Within r2SCAN, a (11-2)-oriented surface of La$_5$Ir$_2$O$_{12}$ (space group C2/m, No. 12) (O-terminated, with IrO$_4$ beneath) is found to have a displacement of surface oxygen atoms away from the middle of the slab of -0.09 Å.

The (100) surface of Tl2Cu(SeO4)2·6H2O (space group P21/c) (ending in 2 O over Tl) was studied in r2SCAN, where its displacement of surface oxygen atoms away from the middle of the slab equals -0.16 Å.